Computed values

| Formula | Symmetry | Method | Result |
|---|---|---|---|
| Sc2SnSe4 | C2/m | r²SCAN+rVV10 | n(Sc 3d) per atom summed over filled states 1.6; n(Sn 5s) per atom summed over filled states 1.9; Sn 5s-band center vs. VBM (occupied states) -6.03 eV; n(Sn 5p) per atom summed over filled states 1.6; n(Se 4p) per atom summed over filled states 4.7; Se 4p-band center vs. VBM (occupied states) -3.09 eV |
| Cu2V2O7 | C2/m | r²SCAN+U | n(Cu 3d) per atom summed over filled states 9.1; Cu 3d-band center vs. VBM (occupied states) -3.04 eV; n(V 3d) per atom summed over filled states 2.9; V 3d-band center vs. VBM (occupied states) -3.29 eV; n(O 2p) per atom summed over filled states 4.9; O 2p-band center vs. VBM (occupied states) -2.44 eV |
| Ca2LaIr9 | R-3m | DFT (r2SCAN) | n(La 5d) per atom summed over filled states 2.3; normalized first moment of the occupied La 5d projected density of states about E_F -3.06 eV; n(La 4f) per atom summed over filled states 0.2; normalized first moment of the occupied La 4f projected density of states about E_F -1.93 eV; n(Ir 5d) per atom summed over filled states 8.0; normalized first moment of the occupied Ir 5d projected density of states about E_F -2.92 eV |
| Ho₃Ni₆Si₂ | Im3̄m | DFT (r2SCAN) | n(Ho 5d) per atom summed over filled states 2.3; normalized first moment of the occupied Ho 5d projected density of states about E_F -2.64 eV; n(Ni 3d) per atom summed over filled states 8.9; normalized first moment of the occupied Ni 3d projected density of states about E_F -2.20 eV; n(Si 3p) per atom summed over filled states 3.2; normalized first moment of the occupied Si 3p projected density of states about E_F -3.86 eV |
| Cr6AlSi | Pm-3 | DFT (r2SCAN) | n(Cr 3d) per atom summed over filled states 5.2; normalized first moment of the occupied Cr 3d projected density of states about E_F -2.30 eV; n(Al 3p) per atom summed over filled states 2.5; normalized first moment of the occupied Al 3p projected density of states about E_F -3.29 eV; n(Si 3p) per atom summed over filled states 3.0; normalized first moment of the occupied Si 3p projected density of states about E_F -4.20 eV |
| RhPd₅Pt₆ | Immm | DFT (r2SCAN) | n(Rh 4d) per atom summed over filled states 8.1; normalized first moment of the occupied Rh 4d projected density of states about E_F -2.75 eV; n(Pd 4d) per atom summed over filled states 9.2; normalized first moment of the occupied Pd 4d projected density of states about E_F -2.87 eV; n(Pt 5d) per atom summed over filled states 8.9; normalized first moment of the occupied Pt 5d projected density of states about E_F -3.22 eV |
| Ag₂Zn₄Al₅ | Pbam | DFT (r2SCAN) | n(Ag 4d) per atom summed over filled states 9.7; normalized first moment of the occupied Ag 4d projected density of states about E_F -5.86 eV; n(Zn 3d) per atom summed over filled states 9.9; normalized first moment of the occupied Zn 3d projected density of states about E_F -8.01 eV; n(Al 3p) per atom summed over filled states 2.6; normalized first moment of the occupied Al 3p projected density of states about E_F -4.20 eV |
| Ca2In6Sn | P-3m1 | DFT (r2SCAN) | n(Sn 5p) per atom summed over filled states 2.8; normalized first moment of the occupied Sn 5p projected density of states about E_F -3.33 eV |